| Compound | Space group | Method | Result |
|---|---|---|---|
| body-centered cubic V | - | r2SCAN meta-GGA | unit-cell volume (2 atoms) 26.60 Å³; volume per atom 13.30 Å³ |
| monoclinic ZrTa7C8 | P2/m, No. 10 | GGA-PBEsol | unit-cell volume (16 atoms) 178.4 Å³ |
| Ac4N2O2BrCl | C222 | r2SCAN meta-GGA | unit-cell volume (20 atoms) 494.8 Å³; volume per atom 24.74 Å³ |
| tetragonal Li3Cl2I | I4/mmm, No. 139 | DFT-LDA | unit-cell volume 228.2 Å³; number of atoms in the cell 12; volume per atom 19.02 Å³ |
| tetragonal LaMg2Zn2 | I4/mmm, No. 139 | PET-MAD-S 1.6 (machine-learned potential) | unit-cell volume (10 atoms) 222.9 Å³ |
| monoclinic Mg3Al14O24 | Cm, No. 8 | r2SCAN meta-GGA | unit-cell volume 769.2 Å³; number of atoms in the cell 82; volume per atom 9.380 Å³ |
| PbCl2-type ThS2 | - | HSE06 hybrid DFT | unit-cell volume (12 atoms) 267.6 Å³ |
| orthorhombic Mn2B | Pnma, No. 62 | r2SCAN meta-GGA | unit-cell volume 114.1 Å³; number of atoms in the cell 12 |
| TiW2Ge3Si3 | Cm | PET-OMAD-S (machine-learned potential) | unit-cell volume 257.5 Å³; number of formula units Z 2; volume per atom 14.31 Å³ |
| monoclinic Sr3LaAg2Zn2 | Cm, No. 8 | r2SCAN meta-GGA | unit-cell volume 487.1 Å³; number of formula units Z 2; volume per atom 30.44 Å³ |
| tetragonal Zr4RhCo | I422, No. 97 | GGA-PBEsol | unit-cell volume (12 atoms) 221.3 Å³ |
| orthorhombic CuC2N3 | Cmcm, No. 63 | HSE06+D3 | unit-cell volume (24 atoms) 347.5 Å³; volume per atom 14.48 Å³ |
| HgTh2N2S2 | C2/m | r2SCAN+rVV10 | unit-cell volume 285.7 Å³; number of formula units Z 2; volume per atom 20.41 Å³ |
| tetragonal Ga4NPAs2 | P-42m, No. 111 | HSE12s | unit-cell volume (8 atoms) 150.3 Å³; volume per atom 18.79 Å³ |
| rhombohedral PtS2 | R-3m, No. 166 | MACE-MPA-0+D3(BJ) (machine-learned potential) | unit-cell volume (hexagonal axes) 330.3 Å³; number of formula units Z 6 |
| hexagonal ZrN | P-6m2, No. 187 | GGA-PBE | unit-cell volume 24.95 Å³; number of formula units Z 1 |
| orthorhombic MoCo5PtAl | Amm2, No. 38 | GGA-PBEsol | unit-cell volume (Z = 2) 187.1 Å³ |
| triclinic Ta2NbWO8 | P-1, No. 2 | PET-OMAD-S (machine-learned potential) | unit-cell volume (Z = 1) 138.0 Å³ |
| tetragonal Ba2ZrTiO6 | P4/mmm, No. 123 | GGA-PBE | unit-cell volume 142.0 Å³; number of formula units Z 1 |
| tetragonal Ba2Pd3InSn4 | P-4m2, No. 115 | r2SCAN meta-GGA | unit-cell volume (Z = 1) 255.4 Å³ |
| InSc2N3 | C2/m | PET-MAD-S 1.6 (machine-learned potential) | unit-cell volume (24 atoms) 330.4 Å³; volume per atom 13.77 Å³ |
| monoclinic Sc3AlSe4Te2 | C2, No. 5 | GGA-PBEsol | unit-cell volume 507.9 Å³; number of atoms in the cell 20 |
| MgTiN2 | R-3m | HSEsol | unit-cell volume (hexagonal axes, 12 atoms) 114.1 Å³; volume per atom 9.510 Å³ |
| trigonal Zr2Mo | P-3m1, No. 164 | r2SCAN meta-GGA | unit-cell volume 119.8 Å³; number of atoms in the cell 6; volume per atom 19.96 Å³ |
| Sr3Cu2Zn2As4 | P-3m1 | GGA-PBEsol | unit-cell volume (11 atoms) 240.2 Å³; volume per atom 21.84 Å³ |
| NpP | Pm-3m | r2SCAN meta-GGA | unit-cell volume 41.64 Å³; number of formula units Z 1; volume per atom 20.82 Å³ |
| triclinic Ag8Ga7SbO16 | P1, No. 1 | r2SCANh | unit-cell volume 438.7 Å³; number of atoms in the cell 32 |
| monoclinic Cd2SSe | Cm, No. 8 | Stillinger-Weber (force field) | unit-cell volume 629.4 Å³; number of formula units Z 6 |
| cubic VCu | Pm-3m, No. 221 | PET-OMat-S (machine-learned potential) | unit-cell volume (Z = 1) 25.99 Å³ |
| hexagonal La2Ni3Ge | P-6m2, No. 187 | GGA-PBEsol | unit-cell volume (Z = 1) 116.5 Å³ |
| SbNS | P21/c | rVV10 | unit-cell volume (Z = 4) 372.7 Å³ |
| cubic ordered Mo0.75W0.25 | Pm-3n, No. 223 | vdW-DF3-opt2 | unit-cell volume (8 atoms) 126.9 Å³ |